Calculated properties

Mg2Hf2Pd [I4/mmm, #139]
functional: r²SCAN
volume of the conventional unit cell: 203.0 Å³
number of atoms in the cell: 10

InGa5Te4S2 [Cm, #8]
functional: rVV10
unit-cell volume (24 atoms): 704.0 Å³